Computed values

Formula & Space group & Theory & Result \\
\hline
CaMgGe2O6 & C2/c & r2SCAN meta-GGA & cell volume V (Z = 4) 474.8 Å³ \\
La5Ru19As12 & P-62m & r2SCAN meta-GGA & unit cell volume 604.4 Å³; number of atoms in the cell 36 \\
Ca$_{2}$SnTiO$_{6}$ (calcium tin titanium oxide) & P4/mmm & DFT (PBEsol) & unit-cell volume (10 atoms) 122.1 Å³; volume per atom 12.21 Å³ \\
Mg$_{2}$Cd$_{2}$ZnSe$_{5}$ (magnesium cadmium zinc selenide) & Cm & DFT (PBEsol) & volume of the unit cell 523.4 Å³; number of formula units Z 2 \\
WNbSe4 & P-6m2 & rev-vdW-DF2 & cell volume V 127.5 Å³; number of atoms in the cell 6; volume per atom 21.25 Å³ \\
Ba2HfO4 & I4/mmm & PET-OMat-S (machine-learned potential) & unit-cell volume (Z = 2) 239.4 Å³ \\
intermetallic WNi$_{2}$ & Immm & PET-OMat-S (machine-learned potential) & unit cell volume (6 atoms) 74.38 Å³ \\
NiNb2O6 & P42/mnm & r2SCAN+U & volume of the unit cell (Z = 2) 203.8 Å³; volume per atom 11.32 Å³ \\
Cd$_{3}$PbSn$_{2}$S$_{6}$ (cadmium lead tin sulfide) & Pm & DFT (PBEsol) & unit cell volume (Z = 1) 264.3 Å³ \\
intermetallic ZrTiNb$_{4}$Mo$_{6}$ & C2/m & r2SCAN+SOC & cell volume V 402.8 Å³; number of formula units Z 2 \\
TaP & P-6m2 & SCAN & conventional cell volume (2 atoms) 31.16 Å³ \\
Mg$_{2}$Zn$_{3}$O$_{5}$ (magnesium zinc oxide) & C2 & DFT (PBEsol) & unit cell volume 236.2 Å³; number of formula units Z 2; volume per atom 11.81 Å³ \\
AlB2 & P6/mmm & rSCAN & conventional cell volume 25.25 Å³; number of atoms in the cell 3 \\
ordered Hf$_{0.5}$Zr$_{0.5}$O$_{2}$ & P4/mmm & DFT (PBE) & cell volume 66.15 Å³; number of atoms in the cell 6 \\
intermetallic Sc$_{3}$Ru$_{2}$Ni & P4/mmm & SevenNet-0 (machine-learned potential) & cell volume V 98.54 Å³; number of atoms in the cell 6; volume per atom 16.42 Å³ \\
Y$_{2}$AsBi & P4/nmm & HISS & unit-cell volume (Z = 2) 257.1 Å³ \\
C40 CrSi$_{2}$ & - & DFT (PBEsol) & conventional cell volume (Z = 3) 104.3 Å³; volume per atom 11.59 Å³ \\
Sc$_{2}$V$_{2}$O$_{7}$ (scandium vanadium oxide) & C2/m & r2SCAN meta-GGA & unit cell volume 279.4 Å³; number of atoms in the cell 22 \\
RbNa$_{2}$AgO$_{2}$ (rubidium sodium silver oxide) & Pnnm & MACE-MPA-0 (machine-learned potential) & cell volume V 240.8 Å³; number of formula units Z 2 \\
MgCd$_{2}$Te$_{3}$ (magnesium cadmium telluride) & Cc & HSE06 hybrid DFT & cell volume 835.4 Å³; number of formula units Z 4 \\
intermetallic EuPt$_{2}$In & Cmcm & DFT (PBE) & unit cell volume 347.4 Å³; number of atoms in the cell 16; volume per atom 21.71 Å³ \\
HgZn$_{2}$Te$_{3}$ (mercury zinc telluride) & Cc & HSE06 hybrid DFT & unit cell volume (Z = 4) 742.1 Å³; volume per atom 30.92 Å³ \\
ZnSiPSb & Pmm2 & PET-OMat-S (machine-learned potential) & unit cell volume (4 atoms) 94.15 Å³; volume per atom 23.54 Å³ \\
WOCl$_{4}$ & P-1 & r2SCAN+D3(BJ) & cell volume V 289.0 Å³; number of formula units Z 2; volume per atom 24.08 Å³ \\